Computed values

With r²SCAN, we obtain for FeZr6P2 [P-62m] an average atomic basin volume of zirconium from Bader analysis of 16.8 Å3, an average atomic basin volume of iron from Bader analysis of 20.9 Å3 and an average atomic basin volume of phosphorus from Bader analysis of 23.6 Å3.

With r²SCAN+U, we obtain for MgCr3S3O24Se3 [P1] an average atomic basin volume of magnesium from Bader analysis of 4.7 Å3, an average atomic basin volume of chromium from Bader analysis of 7.4 Å3, an average atomic basin volume of selenium from Bader analysis of 8.1 Å3, an average atomic basin volume of sulfur from Bader analysis of 3.4 Å3 and an average atomic basin volume of oxygen from Bader analysis of 15.3 Å3.

Calculations on W2ScCuO8 [C2/c] with r²SCAN yield an average atomic basin volume of copper from Bader analysis of 10.3 Å3, an average atomic basin volume of scandium from Bader analysis of 8.5 Å3, an average atomic basin volume of tungsten from Bader analysis of 9.0 Å3 and an average atomic basin volume of oxygen from Bader analysis of 12.5 Å3.

Calculations on C18H18S4 [P21/c] with r²SCAN+rVV10 yield an average atomic basin volume of carbon from Bader analysis of 10.5 Å3, an average atomic basin volume of hydrogen from Bader analysis of 6.1 Å3 and an average atomic basin volume of sulfur from Bader analysis of 26.0 Å3.